Ag2AlAsSe4 (I-4) by r²SCAN+rVV10 and r²SCAN -> dominant Raman mode frequency 161 cm⁻¹, integrated intensity of the strongest Raman line as a percentage of the total 32, scattering efficiency of the strongest Raman line 4900 ×10⁻⁹ per cm per sr, total Raman scattering efficiency 15000 ×10⁻⁹ per cm per sr, average electronic contribution to the dielectric constant 8.98
ZrW2O8 (zirconium tungstate) (P-3m1) by r²SCAN+rVV10 and r²SCAN -> dominant Raman mode frequency 787 cm⁻¹, integrated intensity of the strongest Raman line as a percentage of the total 50, scattering efficiency of the strongest Raman line 460 ×10⁻⁹ per cm per sr, total Raman scattering efficiency 920 ×10⁻⁹ per cm per sr, average electronic contribution to the dielectric constant 3.72
BaMg2Al2N4 (Cm) by r2SCAN meta-GGA -> dominant Raman mode frequency 389 cm⁻¹, integrated intensity of the strongest Raman line as a percentage of the total 13, scattering efficiency of the strongest Raman line 62 ×10⁻⁹ per cm per sr, total Raman scattering efficiency 460 ×10⁻⁹ per cm per sr, average electronic contribution to the dielectric constant 5.18
ordered Hf0.5Zr0.5O2 (I4_1md) by r2SCAN meta-GGA -> dominant Raman mode frequency 307 cm⁻¹, integrated intensity of the strongest Raman line as a percentage of the total 52, scattering efficiency of the strongest Raman line 300 ×10⁻⁹ per cm per sr, total Raman scattering efficiency 570 ×10⁻⁹ per cm per sr, average electronic contribution to the dielectric constant 4.90
MoSeS (P-6m2) by r²SCAN+rVV10 and r²SCAN -> dominant Raman mode frequency 247 cm⁻¹, integrated intensity of the strongest Raman line as a percentage of the total 43, scattering efficiency of the strongest Raman line 2600 ×10⁻⁹ per cm per sr, total Raman scattering efficiency 6100 ×10⁻⁹ per cm per sr, average electronic contribution to the dielectric constant 12.48
Ba6Nb2O11 (P1) by r2SCAN meta-GGA -> dominant Raman mode frequency 751 cm⁻¹, integrated intensity of the strongest Raman line as a percentage of the total 8, scattering efficiency of the strongest Raman line 42 ×10⁻⁹ per cm per sr, total Raman scattering efficiency 500 ×10⁻⁹ per cm per sr, average electronic contribution to the dielectric constant 4.04
ordered CuAlSe0.5S1.5 (C2) by r2SCAN meta-GGA -> dominant Raman mode frequency 293 cm⁻¹, integrated intensity of the strongest Raman line as a percentage of the total 45, scattering efficiency of the strongest Raman line 950 ×10⁻⁹ per cm per sr, total Raman scattering efficiency 2100 ×10⁻⁹ per cm per sr, average electronic contribution to the dielectric constant 6.23
CsSb2F7 (C2/c) by r2SCAN meta-GGA -> dominant Raman mode frequency 572 cm⁻¹, integrated intensity of the strongest Raman line as a percentage of the total 39, scattering efficiency of the strongest Raman line 84 ×10⁻⁹ per cm per sr, total Raman scattering efficiency 210 ×10⁻⁹ per cm per sr, average electronic contribution to the dielectric constant 2.48
RbNdTe4 (P4/nbm) by r²SCAN+rVV10 and r²SCAN -> dominant Raman mode frequency 170 cm⁻¹, integrated intensity of the strongest Raman line as a percentage of the total 65, scattering efficiency of the strongest Raman line 43000 ×10⁻⁹ per cm per sr, total Raman scattering efficiency 67000 ×10⁻⁹ per cm per sr, average electronic contribution to the dielectric constant 8.55
Sr3Sc(BO3)3 (R-3) by r2SCAN meta-GGA -> dominant Raman mode frequency 324 cm⁻¹, integrated intensity of the strongest Raman line as a percentage of the total 22, scattering efficiency of the strongest Raman line 29 ×10⁻⁹ per cm per sr, total Raman scattering efficiency 130 ×10⁻⁹ per cm per sr, average electronic contribution to the dielectric constant 3.15
ordered Sr0.75Ca0.25O (Cmmm) by r2SCAN meta-GGA -> dominant Raman mode frequency 422 cm⁻¹, integrated intensity of the strongest Raman line as a percentage of the total 89, scattering efficiency of the strongest Raman line 2.6 ×10⁻⁹ per cm per sr, total Raman scattering efficiency 2.9 ×10⁻⁹ per cm per sr, average electronic contribution to the dielectric constant 3.53
ordered YAgTe1.5S0.5 (Cm) by r²SCAN+rVV10 and r²SCAN -> dominant Raman mode frequency 158 cm⁻¹, integrated intensity of the strongest Raman line as a percentage of the total 19, scattering efficiency of the strongest Raman line 1200 ×10⁻⁹ per cm per sr, total Raman scattering efficiency 6600 ×10⁻⁹ per cm per sr, average electronic contribution to the dielectric constant 9.42
LaInTeO6 (P-31c) by r2SCAN meta-GGA -> dominant Raman mode frequency 700 cm⁻¹, integrated intensity of the strongest Raman line as a percentage of the total 44, scattering efficiency of the strongest Raman line 220 ×10⁻⁹ per cm per sr, total Raman scattering efficiency 490 ×10⁻⁹ per cm per sr, average electronic contribution to the dielectric constant 3.68
β-lithium beryllium silicate by r2SCAN meta-GGA -> dominant Raman mode frequency 865 cm⁻¹, integrated intensity of the strongest Raman line as a percentage of the total 44, scattering efficiency of the strongest Raman line 24 ×10⁻⁹ per cm per sr, total Raman scattering efficiency 54 ×10⁻⁹ per cm per sr, average electronic contribution to the dielectric constant 2.67
Ba2LaTaO6 (C2/m) by r2SCAN meta-GGA -> dominant Raman mode frequency 65 cm⁻¹, integrated intensity of the strongest Raman line as a percentage of the total 20, scattering efficiency of the strongest Raman line 100 ×10⁻⁹ per cm per sr, total Raman scattering efficiency 510 ×10⁻⁹ per cm per sr, average electronic contribution to the dielectric constant 4.31
ordered Mg0.5Cd0.5Se (Cm) by r²SCAN+rVV10 and r²SCAN -> dominant Raman mode frequency 53 cm⁻¹, integrated intensity of the strongest Raman line as a percentage of the total 35, scattering efficiency of the strongest Raman line 150 ×10⁻⁹ per cm per sr, total Raman scattering efficiency 440 ×10⁻⁹ per cm per sr, average electronic contribution to the dielectric constant 5.14
BiAlO3 (R3m) by r2SCAN meta-GGA -> dominant Raman mode frequency 127 cm⁻¹, integrated intensity of the strongest Raman line as a percentage of the total 66, scattering efficiency of the strongest Raman line 1300 ×10⁻⁹ per cm per sr, total Raman scattering efficiency 2000 ×10⁻⁹ per cm per sr, average electronic contribution to the dielectric constant 5.31
SrAl2Te4 (I422) by r²SCAN+rVV10 and r²SCAN -> dominant Raman mode frequency 149 cm⁻¹, integrated intensity of the strongest Raman line as a percentage of the total 54, scattering efficiency of the strongest Raman line 4900 ×10⁻⁹ per cm per sr, total Raman scattering efficiency 9100 ×10⁻⁹ per cm per sr, average electronic contribution to the dielectric constant 6.60
PbZrO3 (Pbam) by r2SCAN meta-GGA -> dominant Raman mode frequency 61 cm⁻¹, integrated intensity of the strongest Raman line as a percentage of the total 23, scattering efficiency of the strongest Raman line 330 ×10⁻⁹ per cm per sr, total Raman scattering efficiency 1400 ×10⁻⁹ per cm per sr, average electronic contribution to the dielectric constant 5.65 [experiment: electronic permittivity 4.8]
SrPdWO6 (P312) by r2SCAN meta-GGA -> dominant Raman mode frequency 586 cm⁻¹, integrated intensity of the strongest Raman line as a percentage of the total 48, scattering efficiency of the strongest Raman line 1600 ×10⁻⁹ per cm per sr, total Raman scattering efficiency 3300 ×10⁻⁹ per cm per sr, average electronic contribution to the dielectric constant 5.17
La6Al2GeS14 (P3) by r2SCAN meta-GGA -> dominant Raman mode frequency 366 cm⁻¹, integrated intensity of the strongest Raman line as a percentage of the total 25, scattering efficiency of the strongest Raman line 560 ×10⁻⁹ per cm per sr, total Raman scattering efficiency 2200 ×10⁻⁹ per cm per sr, average electronic contribution to the dielectric constant 6.27